Computed values

Compound & Space group & Method & Remark & Total spin moment per formula unit [μB] \\
\hline
MnN2Se2 & P-3m1, trigonal & DFT-HSE06 & another spin order may be lower & 3.0 \\
Pr2PdZn16 & R3m, rhombohedral & DFT-r2SCAN & 4f moments left out & 0.00 \\
Ba5Rh5Ga & Amm2, orthorhombic & DFT-r2SCAN & - & 0.93 \\
MgMn3Cr4O12 & Im-3, cubic & PBE+U & another spin order may be lower & 23.0 \\